Computed values

| Compound | Symmetry | Method | Result |
|---|---|---|---|
| V3As2Se3 | Pm | r2SCAN+rVV10 | theoretical bandgap 0.0 eV |
| gallium monoxide | Immm | DFT-r2SCAN | theoretical bandgap 2.4 eV |
| Pd2La2SbP | P-6m2 | DFT-r2SCAN | unscreened intraband plasma energy 1.53 eV; unscreened plasma energy (minimum over polarisation directions) 0.56 eV; lowest-energy plasmon 13.24 eV; solar-weighted absorptance of an optically thick sample 54 %; luminous transmittance T_lum for a 10 nm thin film 30 %; hyperbolic window width 0.06 eV |
| Ca4SiN4 | P21/c | r2SCAN shifted to the HSE06 gap | theoretical absorption onset energy minus bandgap 0.38 eV; direct absorption edge (α = 10 μm⁻¹) 3.33 eV; direct-transition absorption coefficient α(589 nm) 0.00 per μm; maximum theoretical PV efficiency for a 0.5-micrometer-thick absorber (direct absorption only) 6.8 % |